Calculations on Sr3Nb2As4 (strontium niobium arsenide) (space group No. 11) with r2SCAN yield a volume of the unit cell of 960.8 Å³, a number of atoms in the cell of 36 and a volume per atom of 26.69 Å³.
Calculations on CuBe2GaTe4 (copper beryllium gallium telluride) (space group No. 82) with r2SCAN+rVV10 yield a volume of the unit cell of 393.6 Å³ and a number of formula units Z of 2.